First-principles data

r²SCAN predicts that MgIn<sub>2</sub>Te<sub>4</sub> (magnesium indium telluride) [#111] has a volume of the unit cell (Z = 1) of 252.4 Å³ and a volume per atom of 36.06 Å³.
SevenNet-0 (machine-learned potential) predicts that Pd<sub>5</sub>Rh [#123] has a volume of the unit cell of 91.49 Å³ and a number of formula units Z of 1.
GGA-PBE gives FeTiAs [#62] a volume of the unit cell (Z = 4) of 163.7 Å³.
PET-OMat-S (machine-learned potential) gives ZnMgSe<sub>2</sub> [#115] a volume of the unit cell of 101.1 Å³ and a number of formula units Z of 1.
HSE gives ordered Cu<sub>2</sub>CdGeSe<sub>0.5</sub>S<sub>0.5</sub>Te<sub>3</sub> [#8] a volume of the unit cell of 861.4 Å³ and a number of atoms in the cell of 32.
MACE-MPA-0+D3(BJ) (machine-learned potential) gives Sr<sub>2</sub>P<sub>2</sub>O<sub>7</sub> (strontium pyrophosphate) [#12] a volume of the unit cell of 326.2 Å³, a number of atoms in the cell of 22 and a volume per atom of 14.83 Å³.
LDA predicts that Cu2NI [I-4m2] has a volume of the unit cell of 148.5 Å³, a number of formula units Z of 2 and a volume per atom of 18.57 Å³.
r²SCAN predicts that PtK<sub>2</sub>S<sub>2</sub> [#36] has a volume of the unit cell (Z = 4) of 497.6 Å³.